DFT results

MACE-MPA-0 (machine-learned potential) predicts that PdCuAsO [P4/nmm] has a volume of 17.1 A^3/atom.
r2SCAN meta-GGA predicts that Al1 Sn3 Y4 [Pmm2] has an enthalpy of formation of -0.78 eV/atom.
r2SCAN meta-GGA gives Al1 Pd1 Zr1 [Cmcm] a volume-normalized absorption cross section of a small nanosphere in water (400–700 nm) of 17 μm²/μm³ and a volume-normalized absorption cross section of a small nanosphere in water (700–1350 nm) of 5.6 μm²/μm³.
r2SCAN with HSE06 band edges gives the arsenic self-interstitial in As1 Nb1 O5 [P4/n] (remark: further charges may be stable) a (5+/3+) charge transition level above the VBM of 2.39 eV, a (5+/3+) charge transition level below the CBM of 2.44 eV, a (3+/1+) charge transition level above the VBM of 3.52 eV and a (3+/1+) charge transition level below the CBM of 1.32 eV.
HSE06 hybrid DFT predicts that F1 I2 La2 N1 [Ibam] has a calculated band gap Eg of 3.67 eV.
HISS predicts that Zr2ZnIn [P4/mmm] has a volume of 20.1 A^3/atom.
r2SCAN meta-GGA predicts that the (110) Fe13 Ge2 surface [P1̄] has an electron work function of 4.08 eV.
r2SCAN+rVV10 predicts that the (001) surface of BaMn2Bi2 [I4/mmm] (ending in half a plane of Ba over Bi, from the bulk band edges) has a surface electron affinity (EA) of 1.45 eV.
r2SCAN meta-GGA gives a neutral vacant zinc site in B3 O9 Rb1 Zn4 [P2/c] (4g site at (0.49, 0.15, 0.12), under Zn-rich conditions) an unrelaxed formation energy E_f of 6.74 eV and a change in net magnetic moment of 2 μB.
r2SCAN meta-GGA predicts that Ca3 F3 Se1 [R3̄] has a Vzz at the F nucleus of -1.10 ×10²¹ V/m² and an asymmetry parameter of the electric field gradient at F of 0.53.
r2SCAN meta-GGA predicts that Cs2 O6 Pu1 Sr2 [C2/m] has a total magnetic moment per atom of 0.18 μB/atom.
r2SCAN meta-GGA predicts that Ge1 Hf1 Ru2 [Fm3̄m] has an interband imaginary permittivity ε″ at 0.5 eV of 7.2, an interband imaginary permittivity ε″ at 0.75 eV of 6.6, an interband imaginary permittivity ε″ at 1 eV of 6.3, an interband imaginary permittivity ε″ at 1.25 eV of 8.0, an interband imaginary permittivity ε″ at 1.5 eV of 17 and an interband imaginary permittivity ε″ at 2 eV of 20.
r2SCAN meta-GGA gives Ca1 Ga2 Rh2 [P4/mbm] a CIE L* of 77, a CIE 1976 a* coordinate of -2, a b* coordinate in CIELAB colour space of 10 and a C*ab of 10.
r2SCAN+U predicts that Ca1 Ga1 Mn1 O5 Sr1 [C2] has an E above hull of 1 meV atom⁻¹ and a mass per unit volume of 4.80 g/cm^3.
PBE0 predicts that an oxygen–hydrogen defect pair (O_{N}–Hᵢ) in β-silicon nitride [P6₃/m] (remark: the host may rearrange around O_N–H_i(0)) has a complex binding energy (O_{N}[1+] + Hᵢ[1−] → (O_{N}-Hᵢ)[0], energy cost of separating the pair) of 2.63 eV.
HSE06 hybrid DFT gives B1 Ga1 Na2 Se4 [I4̄] a calculated minimum direct band gap of 3.11 eV and a calculated band gap including spin-orbit coupling of 3.07 eV.
r2SCAN+rVV10 with HSE06 band edges gives KH (100) (Fm3̄m) on a Ba₂NF (101̄4) (R3̄m) substrate a band offset VBM(KH) − VBM(Ba₂NF) of -1.89 eV and a band offset CBM(KH) − CBM(Ba₂NF) of 0.774 eV.
r2SCAN with HSE06 band edges gives Sm on Pt's site in BaSm2PtO5 [P4/mbm] a PL band width W(300 K) for hole capture by the 0 state of 0.74 eV.
PBEsol+DMFT predicts that Zr3Ni3Al2Ga [Amm2] has a highest long-lived on-site d-electron moment in the paramagnetic (PM) phase of 0.064 μB, a largest unscreened (instantaneous) d-shell local moment of 1.046 μB and a quasiparticle mass enhancement factor m*/mb of 1.087.
r2SCAN+rVV10 predicts that Bi1 Sc1 Se3 [R3m] (600 K) has a v_median of heat carriers along the axis of smallest κ of 1.5 km s⁻¹ and a median relaxation time of heat-carrying phonons along the lowest-κ direction of 57 ps.
r2SCAN meta-GGA gives Ga2 Ni3 Y1 [Cmmm] an average Bader volume of Y of 14.8 Å^3, an average Bader volume of Ni of 14.0 Å^3 and an average Bader volume of Ga of 15.3 Å^3.
r2SCAN meta-GGA predicts that the (010) F8 Rh1 Sr2 surface [C2/m] (terminated by 2 F, with Sr₂RhF₄ beneath, from the bulk band edges) has a valence band maximum below the vacuum level of 7.13 eV.
r2SCAN shifted to the HSE06 gap predicts that double perovskite barium gadolinium niobate [I4/m] has a refractive index n (λ → ∞) of 2.06, an ε∞ of 4.26, a refractive index at a wavelength of 589 nm of 2.11, a birefringence in the long-wavelength limit of 0.012, a birefringence Δn at 589 nm of 0.013 and a constringence of 31.
r2SCAN meta-GGA predicts that B5 Ni1 V3 [Cmcm] has a line resistivity at 8 nm linewidth and 300 K (square cross-section, r2SCAN) of 30.9 μΩ cm.